Computed values

According to PBEsol+DMFT, Nb substituting for Ti in MgTiFe4 [F-43m] (1 in 4) has a largest long-lived d-shell local moment in the paramagnetic state of 1.184 μ_B and a max. d-shell μ_inst of 2.099 μ_B.
According to PBEsol+DMFT, V5Se4 [I4/m] (on the lattice of Ta5Se4) has a largest long-lived d-shell local moment in the paramagnetic state of 0.767 μ_B, a max. d-shell μ_inst of 2.107 μ_B and a quasiparticle mass renormalization of 1.770.
At the PBEsol+DMFT level, TiMoN2 [P4/mmm] shows a largest long-lived d-shell local moment in the paramagnetic state of 0.244 μ_B, a max. d-shell μ_inst of 1.684 μ_B and a quasiparticle mass renormalization of 1.217.
According to PBEsol+DMFT, FeMn₄Ni₄ intermetallic [I4/mmm] (remark: not the ground state) has a largest long-lived d-shell local moment in the paramagnetic state of 1.034 μ_B, a max. d-shell μ_inst of 2.300 μ_B and a quasiparticle mass renormalization of 2.021.
According to PBEsol+DMFT, Ti₂MnFeIr₂Al₂ [P4̄m2] (keeping the Hf₂MnFeIr₂Al₂ lattice) has a largest long-lived d-shell local moment in the paramagnetic state of 1.502 μ_B, a max. d-shell μ_inst of 2.354 μ_B and a quasiparticle mass renormalization of 2.086.
At the PBEsol+DMFT level, Mn₄Co₃Ni intermetallic [P4/mmm] shows a largest long-lived d-shell local moment in the paramagnetic state of 3.465 μ_B and a max. d-shell μ_inst of 3.638 μ_B.
According to PBEsol+DMFT, Co₃Ni intermetallic [P6̄m2] (at a pressure of 8 GPa) has a largest long-lived d-shell local moment in the paramagnetic state of 0.686 μ_B, a max. d-shell μ_inst of 1.581 μ_B and a quasiparticle mass renormalization of 1.988.
According to PBEsol+DMFT, Pd5Ni [P4/mmm] has a largest long-lived d-shell local moment in the paramagnetic state of 0.699 μ_B, a max. d-shell μ_inst of 1.072 μ_B and a quasiparticle mass renormalization of 1.543.
According to PBEsol+DMFT, LaRh2NiB [P4/mmm] has a largest long-lived d-shell local moment in the paramagnetic state of 0.000 μ_B, a max. d-shell μ_inst of 1.204 μ_B and a quasiparticle mass renormalization of 1.125.
According to PBEsol+DMFT, V₃C₂N [Immm] (under biaxial strain of +1.5% in the (001) plane, other dimensions fixed) has a largest long-lived d-shell local moment in the paramagnetic state of 0.222 μ_B, a max. d-shell μ_inst of 1.751 μ_B and a quasiparticle mass renormalization of 1.304.
According to PBEsol+DMFT, the titanium vanadium indium carbide TiVInC [P6₃mc] has a largest long-lived d-shell local moment in the paramagnetic state of 0.263 μ_B, a max. d-shell μ_inst of 1.835 μ_B and a quasiparticle mass renormalization of 1.265.
According to PBEsol+DMFT, Cd substituting for Mn in BaMnFeAs2 [I-4m2] (1 in 5) has a largest long-lived d-shell local moment in the paramagnetic state of 3.493 μ_B and a max. d-shell μ_inst of 3.669 μ_B.
According to PBEsol+DMFT, LiLuNiSn intermetallic [F4̄3m] (biaxial ε∥ = -2%, (001) plane) has a largest long-lived d-shell local moment in the paramagnetic state of 0.016 μ_B and a max. d-shell μ_inst of 0.981 μ_B.
According to PBEsol+DMFT, Rh₆CuNiAl₄ intermetallic [I4/mmm] (biaxial ε∥ = -2.25%, (100) plane) has a largest long-lived d-shell local moment in the paramagnetic state of 0.741 μ_B and a max. d-shell μ_inst of 1.146 μ_B.
At the PBEsol+DMFT level, iron replacing rhodium (Fe_Rh) in potassium rhodium oxide K₄RhO₅ [I4] (1/4 substitution) shows a largest long-lived d-shell local moment in the paramagnetic state of 2.440 μ_B and a max. d-shell μ_inst of 2.780 μ_B.
At the PBEsol+DMFT level, nickel replacing aluminum (Ni_Al) in silver aluminum oxide AgAlO₂ [Pna2₁] (1/8 substitution) shows a largest long-lived d-shell local moment in the paramagnetic state of 2.748 μ_B and a max. d-shell μ_inst of 2.787 μ_B.